Computed values

crystal, space group, method, remark, result
ZnTiNb2O8, P2, r2SCAN+rVV10, -, volume of the conventional unit cell 131.2 Å³; number of formula units Z 1; volume per atom 10.93 Å³
In4As3Bi, P-43m, r2SCAN0, doubtful: the cell isn't fully relaxed, unit-cell volume (Z = 1) 240.4 Å³; volume per atom 30.05 Å³
double perovskite Ba2MnMoO6, -, hybrid DFT (HSE06), -, unit cell volume (Z = 4) 546.0 Å³; volume per atom 13.65 Å³
MnFe3Nb8O24, P1, r2SCAN+U, -, volume of the conventional unit cell (Z = 1) 418.3 Å³; volume per atom 11.62 Å³
KNa4Cl5, Immm, DFT (PBEsol), -, volume of the conventional unit cell 475.2 Å³; number of formula units Z 2
ReO3-type tungsten trioxide, -, PET-OMAD-S (machine-learned potential), -, volume of the unit cell 55.13 Å³; number of atoms in the cell 4; volume per atom 13.78 Å³
CaYCu2Si4, Amm2, DFT (r2SCAN), -, conventional cell volume (Z = 2) 273.8 Å³; volume per atom 17.11 Å³
WGe, P4/nmm, TPSS, -, unit cell volume 60.76 Å³; number of formula units Z 2
ZrTi3O8, P-4m2, rigid-ion Morse (force field), -, volume of the conventional unit cell 146.6 Å³; number of atoms in the cell 12
BaMg14Ga, Amm2, DFT-LDA, -, conventional cell volume (32 atoms) 742.1 Å³
Pr4YAu2Bi, I4/mcm, r2SCAN+rVV10, -, unit cell volume (Z = 4) 936.0 Å³; volume per atom 29.25 Å³
orthorhombic calcium stannate, -, hybrid DFT (HSE06), -, cell volume 246.6 Å³; number of atoms in the cell 20
Rh2CuAl3, P4/mmm, DFT (PBEsol), -, unit cell volume (Z = 1) 78.31 Å³; volume per atom 13.05 Å³
Ba2Zn3GaGe4, P-4m2, DFT (r2SCAN), -, unit cell volume 218.6 Å³; number of formula units Z 1
Sc5As2S, Pnma, DFT (r2SCAN), -, unit cell volume 605.8 Å³; number of formula units Z 4
AcZrAsO2, Cmcm, DFT (r2SCAN), -, unit-cell volume (Z = 4) 366.6 Å³
Hg3STe2, Imm2, PET-OMAD-S (machine-learned potential), -, conventional cell volume (12 atoms) 375.3 Å³
matlockite-type strontium fluorochloride, P4/nmm, DFT (r2SCAN), -, cell volume V 118.8 Å³; number of atoms in the cell 6
Au3HgBi2, P-6m2, DFT (r2SCAN), -, cell volume (Z = 1) 151.0 Å³; volume per atom 25.17 Å³
Fe3Se4Br, Pmn21, r2SCAN+rVV10, -, cell volume V 395.7 Å³; number of formula units Z 2
Al3B5N5As3, P3m1, rev-vdW-DF2, -, volume of the conventional unit cell 179.9 Å³; number of formula units Z 1; volume per atom 11.25 Å³
MoAs2O6, Aea2, r2SCAN+rVV10, -, unit cell volume 504.4 Å³; number of atoms in the cell 36
SnGe3, P3m1, DFT-LDA, -, cell volume 99.70 Å³; number of atoms in the cell 4
zircon terbium vanadate, -, LAK, -, unit cell volume (24 atoms) 328.3 Å³
Al2Ge2Te5, P-3m1, r2SCAN+rVV10, -, unit cell volume (9 atoms) 271.0 Å³; volume per atom 30.11 Å³
SnTi3S8, P-4, BLYP, doubtful: it relaxed to a cell whose proportions differ from the given one's by over 8%, cell volume V 383.4 Å³; number of atoms in the cell 12; volume per atom 31.95 Å³
ZrAg2Ga, Fm-3m, DFT (r2SCAN), -, cell volume 286.1 Å³; number of atoms in the cell 16
Ti7Al13, P4/mmm, DFT (r2SCAN), -, unit-cell volume 315.0 Å³; number of formula units Z 1
zinc-blende boron phosphide, F-43m, AM05, -, volume of the conventional unit cell (Z = 4) 94.23 Å³
TaVO5, P21/m, DFT (PBEsol), -, volume of the conventional unit cell 179.6 Å³; number of atoms in the cell 14
BaSrHf2O6, Fm-3m, DFT (PBEsol), -, volume of the unit cell 560.3 Å³; number of atoms in the cell 40; volume per atom 14.01 Å³
Ag3AsO4 (silver arsenate), P-43n, hybrid DFT (HSE06), -, unit cell volume (16 atoms) 237.3 Å³